Computed values

ZrCuGeAs [P4/nmm], (100) slab, film 5.5 angstroms in thickness by r²SCAN → γ_surf 1.69 J/m2
Heusler LaAg₂In, (110) slab, top layer LaAg₂In, then LaAg₂In by r²SCAN → γ_surf 0.98 J/m2
LaPdMnGe₂ [I-4m2], (100) slab, film 8.5 angstroms in thickness by SevenNet-l3i5 (machine-learned potential) → γ_surf 0.97 J/m2
IrIn [Pm-3m], (221) slab by r²SCAN → γ_surf 1.36 J/m2
Y₃GeSe₂ [Immm], (103) slab by r²SCAN → γ_surf 0.70 J/m2
shandite-type Ni₃Sn₂S₂, (10-11) slab, top layer a half-occupied layer of NiSn, then S by r²SCAN → γ_surf 0.80 J/m2
CaTiO₃ [R-3c], (02-21) slab by r²SCAN → γ_surf 1.25 J/m2
MoRh₂ [Pnma], (100) slab, film 7.1 angstroms in thickness by r²SCAN → γ_surf 2.78 J/m2
Sr₂Cu₂O₅ [Pbam], (010) slab by r²SCAN → γ_surf 1.00 J/m2
CuAl [P21/m], (110) surface, ending in Al over Al and 2 Cu by r²SCAN → γ_surf 1.18 J/m2
CsGe₂Br₅ [P1], (010) slab by r2SCAN+rVV10 → γ_surf 0.19 J/m2
Rb4Sc3Sb3Se8 [P-3m1], (0001) surface by r2SCAN+rVV10 (remark: perhaps lowered by a distortion) → γ_surf 0.30 J/m2
NiRu3Ga4 [Pmmm], (111) surface, no spin by r²SCAN → γ_surf 2.02 J/m2
PbS [Cmcm], (010) surface by r2SCAN+rVV10 → γ_surf 0.25 J/m2
NaLiZnO₂ [C2/m], (100) slab, film 10.5 angstroms in thickness by r²SCAN → γ_surf 0.56 J/m2
Ni₂Zn₃Ge [Fd-3m], (100) slab, top layer a half-occupied layer of Zn, then Zn by r²SCAN → γ_surf 1.29 J/m2
Cs₂CaSiO₄ [Pca2₁], (012) slab, differently terminated by r²SCAN (remark: perhaps lowered by a distortion) → γ_surf 0.55 J/m2
CaCo₂O₄ [Pnma], (201) slab, NM calculation by r²SCAN → γ_surf 2.03 J/m2
Zr₆CN [P-31c], (10-10) slab, top layer a half-occupied layer of Zr₄N₂, then Zr₄C by r²SCAN → γ_surf 1.99 J/m2
RbCeTe₂ [R-3m], (10-11) slab, top layer a half-occupied layer of Rb, then Te by r2SCAN+rVV10 → γ_surf 0.53 J/m2
YOF [P-4], (111) slab by r²SCAN → γ_surf 1.09 J/m2
YHfONTe [P-3m1], (01-12) slab by r²SCAN → γ_surf 0.55 J/m2
AgIn₃P₂Se₂ [P-4m2], (001) slab by r2SCAN+rVV10 → γ_surf 0.32 J/m2